Simulation summary

Nb1 Ta2 Ti4 in P1̄, triclinic
functional: r²SCAN
EFG V_zz (Ta): 7.87 ×10²¹ V/m²
electric field gradient asymmetry η at the tantalum nucleus: 0.76
Ta quadrupolar coupling constant C_Q (absolute value): 604 MHz
max. NQR freq. (Ta): 121 MHz
EFG V_zz (Nb): 3.49 ×10²¹ V/m²
electric field gradient asymmetry η at the niobium nucleus: 0.38

La1 Pt1 Sn3 in Cmmm, orthorhombic, 119Sn Mössbauer spectrum
functional: r²SCAN
mean IS (vs. CaSnO₃ or SnO₂): 1.87 mm/s

TiO2-II in Pbcn, at 600 K
functional: r²SCAN
κ_ph ∥ a: 4.2 W m⁻¹ K⁻¹
lattice thermal conductivity along the b axis: 3.1 W m⁻¹ K⁻¹
κ_lat (c axis): 5.0 W m⁻¹ K⁻¹

fluorite-type CoSi₂, (111) facet, non-spin-polarized
functional: r²SCAN
specific surface energy: 1.7 J m-2

C2 Si1 Ti1 in P4̄m2, tetragonal
functional: DFT-LDA
lowest ω_opt(Γ) (< 0 if imaginary): 259.4 cm-1

Ruddlesden-Popper Sr₂ZrO₄
functional: r²SCAN
density-of-states mass of conduction electrons: 1.3 m_e
effective density of states at the conduction band edge at 300 K: 3.8e+19 cm^-3
energy of the next conduction band above the lowest one: 0.68 eV
hole effective mass: 1.7 m_e
effective hole mass for density of states calculations: 3.3 m_e
effective density of states at the valence band edge at 300 K: 1.5e+20 cm^-3

F1 Ge4 Na5 Nd4 O16 in I4̄, tetragonal
functional: r²SCAN
frequency of the strongest IR mode: 748 cm-1
integrated molar absorption coefficient of the strongest IR band: 2902 km/mol
total IR intensity: 16315 km/mol
highest polar longitudinal optical phonon frequency: 838 cm-1

Cl3 I1 W1 in C2/c, monoclinic
functional: HSE
calculated minimum direct band gap: 1.26 eV